First-principles data

Ti3Ru2Ag (P4/mmm, no. 123) / r2SCAN meta-GGA / interband ε2 (0.5 eV): 33 / interband ε2 (0.75 eV): 29 / interband ε2 (1 eV): 36 / interband ε2 (1.25 eV): 30 / interband ε2 (1.5 eV): 26 / interband ε2 (2 eV): 28
Ca3Ag2Au9 (Immm, no. 71) / r2SCAN meta-GGA / interband ε2 (0.5 eV): 80 / interband ε2 (0.75 eV): 70 / interband ε2 (1 eV): 38 / interband ε2 (1.25 eV): 26 / interband ε2 (1.5 eV): 21 / interband ε2 (2 eV): 9.9
LaPt2Zn4 (P42/mnm, no. 136) / r2SCAN meta-GGA / interband ε2 (3 eV): 13 / interband ε2 (5 eV): 6.1
K4Sb3 (Cmcm, no. 63) / r2SCAN+rVV10 / interband ε2 (3 eV): 3.9 / interband ε2 (5 eV): 5.9